r2SCAN+rVV10 run on amorphous Zr62La38 oxide (remark: a learned potential made the glass) finished: optical relative permittivity ε_opt = 4.42, static relative permittivity = 23.3
r²SCAN run on Ag3TlTiS4 (P-43m) finished: ΔH_f = -0.7 eV/atom
PET-MAD-S 1.6+D3(BJ) (machine-learned potential) run on MgZnBe2Se4 (I-4, no. 82) finished: transverse acoustic velocity v_T in polycrystalline form = 2.833 km/s, Θ_D (elastic) = 344.8 K
r²SCAN run on Sr3Rh4As4 (Pmmm, no. 47) finished: mean atomic volume = 21 Å^3/atom